Crystal	Space group	Method	Vibrational contribution to the entropy at 50 K [J/(mol K)]	Vibrational contribution to the entropy at 100 K [J/(mol K)]	Vibrational contribution to the entropy at 200 K [J/(mol K)]	Vibrational contribution to the entropy at 298 K [J/(mol K)]	Vibrational contribution to the entropy at 600 K [J/(mol K)]	Vibrational contribution to the entropy at 1000 K [J/(mol K)]	experiment
P2TeO7	P-1	r2SCAN+rVV10	14	45	111	168	300	415	P2TeO7 (phase not stated): standard entropy 174 J/(mol K) (298 K)